DFT results

Compound, Symmetry, Theory, Remark, Relative energy vs. the sphalerite-type polymorph [meV atom⁻¹]
15R-SiC, -, PBEsol, -, -1.19
BN, P-6m2, PET-OMAD-S (machine-learned potential), -, 2494
HgS, P63/mmc, revPBE, doubtful: it includes the strain energy of another functional's geometry, 289.2
hexagonal ZnSe, -, LDA, -, 2.48